Simulation summary

| compound | symmetry | case | method | result |
|---|---|---|---|---|
| MgZr3N | Pm-3m | element: Zr | r2SCAN, harmonic, at constant volume | harmonic heat capacity at 298 K by r2SCAN 109.5 J/(mol K) |
| Zr2Si | I4/mcm | - | a learned potential, harmonic, on a structure that the potential relaxed and DFT didn't | ratio of the lowest phonon gap's upper edge to its lower (1 if there is no gap) by a learned potential 1.2; zero-point energy by a learned potential 39.6 meV per atom; vibrational entropy at 298 K by a learned potential 81.9 J/(mol K) |